First-principles data

According to HSE, rhombohedral Ba4MgIr3O12 in R-3m, no. 166 has a calculated least direct gap of 0.80 eV. At the HSE level, Bi12TiO20 in I23 shows a calculated least direct gap of 3.95 eV.